crystal & symmetry & method & result \\
\hline
triclinic C4H8CoO7 & P-1 & r2SCAN+U+rVV10 shifted to the HSE06 gap & index of refraction at 23° to the a-axis for a wavelength of 589 nm 1.55; refractive index n at 16° from [010] (λ = 589 nm) 1.67; principal refractive index at 589 nm (axis inclined 41° to c) 1.84 \\
Ba6Au2TlI3 & C2/m & r2SCAN+rVV10 & Fermi-level DOS including spin-orbit effects 0.47 per eV per atom \\
tetragonal Fe1 Sn3 Sr1 & I4mm & DFT (r2SCAN) & number of electrons in occupied 3d states per Fe atom 6.8; mean energy of the filled iron 3d states measured from the Fermi level -2.36 eV; number of electrons in occupied 5s states per Sn atom 1.6; mean energy of the filled tin 5s states measured from the Fermi level -7.19 eV; number of electrons in occupied 5p states per Sn atom 2.9; mean energy of the filled tin 5p states measured from the Fermi level -2.65 eV \\
Y8P3NS3 & R-3m & DFT (r2SCAN) & 450 nm reflectance 25 %; 550 nm reflectance 16 %; 633 nm reflectance 26 %; 650 nm reflectance 31 % \\